Simulation summary

Cu2CdSiTe2S2 in Fmm2 was studied in r2SCAN+rVV10, where its maximum directional lattice thermal conductivity at 300 K from the Boltzmann transport equation with r2SCAN equals 2.61 W/(m·K).
Within HSE06, an O vacancy defect in HfZrO$_{4}$ in P-1 (site multiplicity 2, Wyckoff letter i, coordinates 0.43, 0.17, 0.34) (remark: further charges may be stable) is found to have a zero-phonon transition energy for hole capture by the q = +1 defect of 3.63 eV, a lattice reorganization energy λ (h⁺ capture, initial q = +1) of 1.21 eV, an average vibrational quantum for hole capture by a center of charge +1 of 52 meV, a lower bound on the Huang–Rhys factor S for hole capture in charge state +1 of 23.1, a classical activation barrier to radiationless hole capture at a centre of charge +1 of 1.22 eV and a luminescence band maximum for radiative capture of a hole by the defect with charge +1 of 2.42 eV.